Calculated properties

Calculations on La<sub>3</sub>InTe<sub>2</sub> (Immm) with r²SCAN+rVV10 yield an energy above the hull (EAH) of 26 meV atom⁻¹, an E<sub>coh</sub> per atom of 4.82 eV/atom, an electronic DOS g(E<sub>F</sub>) of 0.30 per eV per atom, a γ<sub>band</sub> of 4.26 mJ/(mol K²), a calculated density of 6.34 g/cc and an energy of formation including the spin-orbit interaction of -1.432 eV/atom.

With r2SCAN, we obtain for MnFe<sub>3</sub>As<sub>4</sub> (Pm) an energy above the hull (EAH) of 38 meV atom⁻¹, an E<sub>coh</sub> per atom of 3.74 eV/atom, an electronic DOS g(E<sub>F</sub>) of 0.29 per eV per atom, a γ<sub>band</sub> of 5.52 mJ/(mol K²) and a calculated density of 7.37 g/cc.